{"compound": "TaP", "space_group": "#109", "method": "HSE06 + SOC", "intrinsic Seebeck coefficient along the a axis at 300 K [uV/K]": 1, "intrinsic Seebeck coefficient along the a axis at 600 K [uV/K]": -5, "intrinsic Seebeck coefficient along the a axis at 900 K [uV/K]": -13, "S_c (undoped, 300 K) [uV/K]": -10, "S_c (undoped, 600 K) [uV/K]": -47, "S_c (undoped, 900 K) [uV/K]": -57}
{"compound": "AgFe(SeO3)2", "space_group": "#33", "method": "r2SCAN+U", "B/G ratio": 2.30, "v_l [km/s]": 4.21, "transverse sound velocity [km/s]": 2.21, "average sound velocity [km/s]": 2.47, "Debye temperature T_D [K]": 304, "minimum lattice thermal conductivity [W/mK]": 0.82}
{"compound": "TlAgUS3", "space_group": "#63", "method": "r2SCAN+rVV10", "crystal density [g/cc]": 7.34, "E_compound − E_competing phases [meV per atom]": -30, "energy of cohesion [eV/atom]": 4.54}
{"compound": "RbMgP", "space_group": "P4/nmm", "system": "at 600 K", "method": "r2SCAN+rVV10", "third-order force as a percentage of the second-order force for classical thermal displacements": 26, "four-phonon scattering as a percentage of all scattering of heat-carrying phonons": 15, "coherence contribution to lattice thermal conductivity in percent": 6}
{"compound": "Sr7EuIr2O12", "space_group": "#155", "method": "r²SCAN", "local magnetic moment on Eu [μB]": 6.16, "local magnetic moment on Ir [μB]": 0.15}
{"compound": "ReO3-type ScF3", "system": "hydrogen interstitial, at the allowed chemical potentials that minimize its formation energy", "method": "r2SCAN with HSE06 band edges", "charge-state +1 formation energy (E_F at the VB maximum) [eV]": -3.25, "charge-state 0 formation energy (E_F at the VB maximum) [eV]": 3.05, "charge-state -1 formation energy (E_F at the VB maximum) [eV]": 8.93}
{"compound": "W3Se4S2", "space_group": "#187", "system": "nitrogen at the selenium position, on the 2g position, fractional coordinates 0, 0, 0.4", "method": "r2SCAN+rVV10 with HSE06 band edges", "remark": "further charges may be stable; The perfect crystal gains by a distortion that a defect or a carrier set off in another calculation, so it is probably unstable at 0 K, and these numbers are for the undistorted form", "number of unpaired electrons (q = 0)": 1, "number of unpaired electrons (q = -1)": 0.00}
{"compound": "Sr2MgTeO6", "space_group": "#12", "method": "HSE", "theoretical bandgap energy [eV]": 4.58}
{"compound": "NpTa2N4", "space_group": "#63", "method": "r²SCAN", "average volume per atom [Å³ per atom]": 11.9}
{"compound": "La2MgIr2Al", "space_group": "#72", "method": "r²SCAN", "density of states at the Fermi energy including spin-orbit interaction [per eV per atom]": 0.67, "cohesive energy with SOC [eV/atom]": 5.02}
{"compound": "SbSiTe3", "space_group": "R-3", "method": "r2SCAN and r2SCAN+rVV10", "ε_∞": 15.7, "ionic dielectric constant ε_ion": 17.7, "index of refraction": 3.96, "birefringence Δn": 1.075, "normal-incidence reflectivity from ε_∞": 0.356, "α_el [Å³ per formula unit]": 32.1}
{"compound": "UAuSb2", "space_group": "#129", "method": "r²SCAN", "partial DOS of U 6d states at E_F per eV and U atom": 0.20, "partial DOS of U 5f states at E_F per eV and U atom": 0.72, "partial DOS of Au 5d states at E_F per eV and Au atom": 0.039, "partial DOS of Sb 5s states at E_F per eV and Sb atom": 0.019, "partial DOS of Sb 5p states at E_F per eV and Sb atom": 0.16}